DFT results

NiAl(110) on LaAlO3(10−10) (rhombohedral perovskite structure) by r2SCAN+rVV10 with HSE06 band edges → electron barrier height 1.48 eV
cubic LaZn (110) contact on hexagonal Li3As (0001) by r2SCAN+rVV10 with HSE06 band edges (remark: this method failed a lab check: a barrier's change between two metals on one substrate) → electron barrier height -0.06 eV, hole barrier height 1.14 eV
In (001)/monolayer TiS3 by r2SCAN+rVV10 with HSE06 band edges (remark: this method failed a lab check: a barrier's change between two contacts, against spectra) → electron barrier height 0.192 eV, hole barrier height 0.923 eV
Mo(110) on Pb-ended PbTiO3(100) (tetragonal perovskite structure) by r2SCAN+rVV10 with HSE06 band edges → electron barrier height 0.67 eV
fcc Cu (100) contact on orthorhombic La3TaO7 (100) by r2SCAN+rVV10 with HSE06 band edges (remark: this method failed a lab check: a barrier's change between two metals on one substrate) → electron barrier height 2.86 eV, hole barrier height 2.07 eV
Ir on BeTe(001) by r2SCAN with HSE06 band edges (remark: this method failed a lab check: a barrier's change between two contacts on one III–V crystal; this method failed a lab check: a barrier's change between two nitrides or other such compounds on Si or Ge) → electron barrier height 2.18 eV, hole barrier height 0.227 eV
Ti5Si3 on top of Si (111), with segregated Pd by r2SCAN with HSE06 band edges (remark: this method failed its lab check) → electron barrier height 0.41 eV, hole barrier height 0.71 eV
MoSi2 (110)/monolayer WSe2 by r2SCAN+rVV10 with HSE06 band edges (remark: this method failed a lab check: a barrier's change between two contacts, against spectra) → electron barrier height 0.568 eV, hole barrier height 1.18 eV
Pt on top of BP (001) by r2SCAN with HSE06 band edges (remark: this method failed a lab check: a barrier's change between two contacts on one III–V crystal; this method failed a lab check: a barrier's change between two nitrides or other such compounds on Si or Ge) → electron barrier height 1.37 eV, hole barrier height 0.579 eV
tetragonal MoSi2 (001) contact on orthorhombic YCuS2 (100) by r2SCAN+rVV10 with HSE06 band edges (remark: this method failed a lab check: a barrier's change between two metals on one substrate) → electron barrier height 1.09 eV, hole barrier height 1.56 eV
orthorhombic AuSn4 (110) contact on β-NaN3 (01-12) by r2SCAN+rVV10 with HSE06 band edges (remark: this method failed a lab check: a barrier's change between two metals on one substrate) → electron barrier height 3.21 eV, hole barrier height 2.03 eV
cubic TaIr3 (110) contact on cubic Dy2O3 (110) by r2SCAN+rVV10 with HSE06 band edges (remark: this method failed a lab check: a barrier's change between two metals on one substrate; 4f levels left out) → electron barrier height 1.51 eV, hole barrier height 3.98 eV
Zr2Co on top of c-BN (001) by r2SCAN with HSE06 band edges (remark: this method failed its lab check) → electron barrier height 3.51 eV, hole barrier height 2.28 eV
TiSi on top of Si (001), with segregated Pt by r2SCAN with HSE06 band edges (remark: this method failed its lab check) → electron barrier height 0.59 eV, hole barrier height 0.53 eV
Pb on top of AlGaSb2 (110) by r2SCAN with HSE06 band edges (remark: this method failed a lab check: a barrier's change between two contacts on one III–V crystal; this method failed a lab check: a barrier's change between two nitrides or other such compounds on Si or Ge) → electron barrier height 0.67 eV, hole barrier height 0.18 eV
PdCoO2 on top of GaN (0001) by r2SCAN with HSE06 band edges (remark: this method failed its lab check) → electron barrier height 0.75 eV, hole barrier height 2.40 eV
Im-3m W(110) on P63/mmc YCuO2(10-10) by r2SCAN+rVV10 with HSE06 band edges (remark: this method failed a lab check: a barrier's change between two metals on one substrate) → electron barrier height 1.59 eV, hole barrier height 2.34 eV
tetragonal YSi2 (001) contact on monoclinic Gd3BiO3 (100) by r2SCAN+rVV10 with HSE06 band edges (remark: this method failed a lab check: a barrier's change between two metals on one substrate; 4f levels left out) → electron barrier height 0.88 eV, hole barrier height -0.26 eV
Fm-3m Cu(111) on P63/mmc Li3As(10-10), fit 2 by r2SCAN+rVV10 with HSE06 band edges (remark: this method failed a lab check: a barrier's change between two metals on one substrate) → electron barrier height 0.301 eV, hole barrier height 0.781 eV
α-Pt2Si (112) contact on rhombohedral KNdS2 (10-14) by r2SCAN+rVV10 with HSE06 band edges (remark: this method failed a lab check: a barrier's change between two metals on one substrate; 4f levels left out) → electron barrier height 0.976 eV, hole barrier height 2.10 eV
Li2CO3 (001)–Tl (0001) interface by r2SCAN+rVV10 with HSE06 band edges → electron barrier height 3.02 eV
hexagonal Ti2AlC (0001) contact on monoclinic AlGa3N4 (010) [wurtzite (11-20)] by r2SCAN+rVV10 with HSE06 band edges (remark: this method failed a lab check: a barrier's change between two metals on one substrate) → electron barrier height 1.04 eV, hole barrier height 2.69 eV
Cmce Ga(001) on P21/m HfSe3(001) by r2SCAN+rVV10 with HSE06 band edges (remark: this method failed a lab check: a barrier's change between two metals on one substrate) → electron barrier height 0.262 eV, hole barrier height 0.564 eV
fcc Al (110) contact on orthorhombic Ag5SbS4 (010) by r2SCAN+rVV10 with HSE06 band edges (remark: this method failed a lab check: a barrier's change between two metals on one substrate) → electron barrier height 0.954 eV, hole barrier height 0.526 eV
Pb(001) on LiCl(001) (rock salt structure) by r2SCAN+rVV10 with HSE06 band edges → electron barrier height 3.57 eV
ZnF2 (100)–Pd (111) interface by r2SCAN+rVV10 with HSE06 band edges → electron barrier height 2.05 eV
a-Y0.6Al0.4O1.5 deposited on SiGe by r2SCAN with hybrid band edges (remark: a learned potential made the glass; this method failed its lab check) → conduction band offset (CBO, Y0.6Al0.4O1.5 minus SiGe) 2.081 eV, valence band offset (VBO, barrier for holes from SiGe into Y0.6Al0.4O1.5) 3.243 eV
hexagonal Ta5N6 (0001) contact on cubic SrS (100) by r2SCAN+rVV10 with HSE06 band edges (remark: this method failed a lab check: a barrier's change between two metals on one substrate) → electron barrier height 0.202 eV, hole barrier height 3.21 eV
P-3m1 TiSe2(0001) on C2/m CuNbO3(021) by r2SCAN+rVV10 with HSE06 band edges (remark: this method failed a lab check: a barrier's change between two metals on one substrate) → electron barrier height 1.24 eV, hole barrier height 1.00 eV
P-6m2 TaN(10-11) on P63/m Si3N4(10-10) by r2SCAN+rVV10 with HSE06 band edges (remark: this method failed a lab check: a barrier's change between two metals on one substrate) → electron barrier height 1.97 eV, hole barrier height 3.83 eV
orthorhombic V2B3 (010) contact on 4H SiC (10-10) by r2SCAN+rVV10 with HSE06 band edges (remark: this method failed a lab check: a barrier's change between two metals on one substrate) → electron barrier height 1.43 eV, hole barrier height 1.71 eV
Si-ended La2SiO5 (010)–Na (110) interface by r2SCAN+rVV10 with HSE06 band edges → electron barrier height 0.97 eV